First-principles data

HSE06 predicts that ReMo4Nb7O32 in P1 has a computed band-gap energy (incl. SOC) of 1.15 eV, a mass density of 4.71 g/cm3 and an energy above the convex hull of competing phases of 27 meV atom⁻¹.